First-principles data

## Sn3GeSi2N8 (space group No. 6)
PET-OMAD-S+D3(BJ) (machine-learned potential) results
cell volume (14 atoms): 183.5 Å³

## lithium calcium gallium arsenide LiCa4GaAs4 (space group No. 4)
HSE results
volume of the conventional unit cell: 485.0 Å³
number of atoms in the cell: 20
volume per atom: 24.25 Å³

## Zn2GeO4 (space group Cmmm)
r²SCAN-L results
cell volume V: 147.9 Å³
number of formula units Z: 2

## tin indium telluride Sn2In2Te5 (space group No. 8)
PET-OMat-S (machine-learned potential) results
cell volume: 600.5 Å³
number of formula units Z: 2

## Ca2LaPt (space group Pnma)
GGA-PBE results
cell volume: 506.6 Å³
number of atoms in the cell: 16
volume per atom: 31.66 Å³

## 1T-VCl2
r²SCAN+D3 results
cell volume: 63.30 Å³
number of formula units Z: 1
volume per atom: 21.10 Å³

## KInS2 (space group C2/c)
r²SCANh results
unit-cell volume: 1810 Å³
number of formula units Z: 16
volume per atom: 28.28 Å³

## BP (space group No. 194)
r²SCAN results
volume of the conventional unit cell (4 atoms): 41.29 Å³
volume per atom: 10.32 Å³